Simulation summary

| Formula | Space group | Method | Result |
|---|---|---|---|
| Ca4 N6 Nb1 Ta1 | #5 | HSE06 hybrid DFT | unit cell volume (24 atoms) 367.0 Å³; volume per atom 15.29 Å³ |
| Ba1 Bi4 Ca1 Cd2 | #74 | DFT (PBEsol) | unit cell volume 962.5 Å³; number of atoms in the cell 32 |
| Ag2SbGaTe4 | C2 | r2SCAN meta-GGA | unit cell volume (16 atoms) 543.5 Å³ |
| Ga2 Nb1 Ta2 | #127 | PET-OMAD-S (machine-learned potential) | unit cell volume 162.7 Å³; number of atoms in the cell 10; volume per atom 16.27 Å³ |
| Nb1 Ta2 W3 | #35 | HISS+SOC | unit cell volume 201.6 Å³; number of atoms in the cell 12 |
| Th2BiO2I | P4mm | DFT (PBEsol) | unit cell volume (Z = 1) 131.9 Å³ |
| Bi1 Pb2 S6 Ta1 | #12 | RPBE | unit cell volume (Z = 2) 525.7 Å³; volume per atom 26.29 Å³ |
| Mg1 Pt6 Ti5 | #71 | r2SCAN meta-GGA | unit cell volume 370.1 Å³; number of atoms in the cell 24 |